Simulation summary

When Ge3Si3C2 [R3m] is calculated with MACE-MPA-0 (machine-learned potential), the unit-cell volume (hexagonal axes) is 388.4 Å³, the number of formula units Z is 3 and the volume per atom is 16.18 Å³.

We ran PBEsol on Sr2CaAl7 [P-4m2] and found that its conventional cell volume (Z = 1) is 241.0 Å³.

We ran r2SCAN+D3(BJ) on barium platinate [Cmcm] and found that its unit cell volume (Z = 4) is 272.0 Å³.

When In2GeSTe2 [P3m1] is calculated with LDA, the unit cell volume (Z = 1) is 150.8 Å³ and the volume per atom is 25.14 Å³.

When YSc2Al6 [P6/mmm] is calculated with HISS, the conventional cell volume (Z = 1) is 172.1 Å³.

We ran PBE on beta-NaFeO2-type lithium thioindate and found that its unit cell volume is 374.9 Å³ and its number of atoms in the cell is 16.

When MnV2F6 [C2/m] is calculated with r2SCAN+U, the unit cell volume is 234.5 Å³, the number of atoms in the cell is 18 and the volume per atom is 13.03 Å³.

When BaSnS2 [P2_1/c] is calculated with AM05, the unit-cell volume (16 atoms) is 462.6 Å³.

When Zr2Ru3PdSi3 [Amm2] is calculated with r2SCAN, the unit-cell volume (Z = 2) is 273.1 Å³.

When PbBiAsSe5 [P-1] is calculated with r2SCAN, the unit cell volume is 472.4 Å³, the number of formula units Z is 2 and the volume per atom is 29.53 Å³.

When V4GaC2As [P-6m2] is calculated with PET-OMat-S (machine-learned potential), the unit cell volume (Z = 1) is 96.25 Å³.

We ran r2SCAN on Ir2CdGa [Fm-3m] and found that its unit cell volume (Z = 4) is 243.7 Å³.

We ran r2SCAN on YRuZn2 [I4/mmm] and found that its unit cell volume (8 atoms) is 133.9 Å³ and its volume per atom is 16.73 Å³.

We ran LDA on PbSbO2I [P21/m] and found that its unit cell volume is 228.2 Å³ and its number of formula units Z is 2.

When Ta3CrAl2C2 [P3m1] is calculated with HSEsol, the unit cell volume is 105.4 Å³, the number of formula units Z is 1 and the volume per atom is 13.18 Å³.

We ran CHGNet 0.3.0+D3(BJ) (machine-learned potential) on boron thiophosphate [I222] (remark: doubtful: it relaxed to a cell whose proportions differ from the given one's by over 8%) and found that its cell volume is 238.7 Å³ and its number of atoms in the cell is 12.

We ran PBEsol on PtPd7 [Cmmm] and found that its volume of the conventional unit cell (Z = 2) is 233.2 Å³ and its volume per atom is 14.58 Å³.

When Hg3Te2Cl2 [I213] is calculated with PBE, the cell volume is 906.9 Å³ and the number of atoms in the cell is 28.

We ran PBEsol on ScInN2 [C2/m] and found that its cell volume V is 190.6 Å³ and its number of formula units Z is 4.

We ran PET-OMat-S (machine-learned potential) on CsLaS2 [R-3m] and found that its unit cell volume (hexagonal axes) is 397.0 Å³, its number of formula units Z is 3 and its volume per atom is 33.08 Å³.

We ran rev-vdW-DF2 on SnPbSeTe [P4/nmm] and found that its unit cell volume is 246.5 Å³, its number of atoms in the cell is 8 and its volume per atom is 30.81 Å³.

We ran SevenNet-0+D3(BJ) (machine-learned potential) on Mg2Zn3Te5 [Imm2] and found that its conventional cell volume is 600.3 Å³, its number of formula units Z is 2 and its volume per atom is 30.01 Å³.

We ran PBEsol on Sr2Bi2O7 [C2/m] and found that its unit cell volume is 425.7 Å³, its number of atoms in the cell is 22 and its volume per atom is 19.35 Å³.

When ScZrVOs3 [P4mm] is calculated with r2SCAN, the volume of the unit cell is 95.04 Å³ and the number of atoms in the cell is 6.

We ran PBEsol on AgNi3Cu3Al [R3m] and found that its volume of the unit cell (hexagonal axes) is 285.1 Å³, its number of atoms in the cell is 24 and its volume per atom is 11.88 Å³.

We ran PBEsol on RbCa3ZnPAs2 [Pmm2] and found that its unit cell volume (Z = 1) is 238.5 Å³ and its volume per atom is 29.81 Å³.

We ran r2SCAN+rVV10 on Ni2SBr2 [P-3m1] and found that its unit cell volume is 96.05 Å³, its number of formula units Z is 1 and its volume per atom is 19.21 Å³.

We ran r2SCAN+rVV10 on NaBeAs [P6_3/mmc] and found that its unit-cell volume (Z = 2) is 110.6 Å³.

When Ag4Cu3Al [I4/mmm] is calculated with PBEsol, the unit cell volume is 231.1 Å³, the number of atoms in the cell is 16 and the volume per atom is 14.44 Å³.

When Li2SrCaH6 [Fm-3m] is calculated with r2SCAN, the unit cell volume is 407.6 Å³ and the number of formula units Z is 4.

We ran PET-OMat-S (machine-learned potential) on ScAlN2 [R-3m] and found that its conventional cell volume (hexagonal axes) is 239.7 Å³ and its number of atoms in the cell is 24.

We ran r2SCAN on Ti3Pd5 [P4/mmm] and found that its cell volume is 122.8 Å³ and its number of formula units Z is 1.